crystal; symmetry; case; theory; remark; mean electron effective mass [m_e]; experimental value
PbSnSSe; P21/m; -; r2SCAN; doubtful; 0.16; -
NpSe2Cl2; C2/m; -; r²SCAN+rVV10; -; 3.30; -
Cd2GeO4; I4/mmm; -; WC; -; 0.15; Cd2GeO4 (amorphous): electron mass 0.33 m_e
ordered Sr0.5Ca0.5O; P-3m1; 3:3 superlattice; MVS; -; 0.59; -
Tutton salt (NH4)2Ni(SO4)2·6H2O; -; -; r²SCAN+U+rVV10; -; 45.00; -
La2(SeO3)3; P-1; -; r2SCAN; -; 4.00; -
CuMg2(AsO4)2; P-1; -; r2SCAN; -; 20.00; -
SrWON2; P1; -; r2SCAN; -; 0.61; -